Mn₂HPO₃F₂ (space group Pnma, orthorhombic)
functional: r²SCAN+U
energy above hull: 0.0 meV/atom
density: 3.53 g/cm³